Simulation summary

| Crystal | Method | Unit cell volume (hexagonal axes) [Å³] | Number of atoms in the cell | Volume per atom [Å³] |
|---|---|---|---|---|
| rhombohedral Th<sub>2</sub>Co<sub>17</sub> | r²SCAN | 733.6 | 57 | 12.87 |